Calculated properties

Formula  Space group  System  Theory  Remark  Result
AsNbO4  Pc  V(O)× (site 2 of 4), 24-atom cell, from the pure elements  DFT-LDA  doubtful: it includes the strain energy of another functional's geometry  formation energy 4.96 eV
V2RhPd2Pt  Pmc2_1  -  r²SCAN  -  ħω_p 2.00 eV; root-mean-square Fermi velocity 1.69 ×10⁵ m/s; ρ·λ 22.9 ×10⁻¹⁶ Ω m²; lowest Drude plasma frequency 1.42 eV; ħω_p (max) 2.60 eV; ρλ product along the best axis 14.3 ×10⁻¹⁶ Ω m²
MgCo2Si  P4/mmm  -  r²SCAN  -  net spin moment 0.00 μB/atom
Ga2SeS  R3m  -  DFT-LDA  -  enthalpy of formation -0.63 eV atom⁻¹